{"formula": "monoclinic Bi5Nb2O12", "sg": "C2/m", "xc": "r2SCAN shifted to the HSE06 gap", "RI at 589 nm (3° from the c axis)": 1.67, "RI at 589 nm (almost normal to the bc plane)": 2.65, "index of refraction for b-polarized light (589 nm)": 2.74}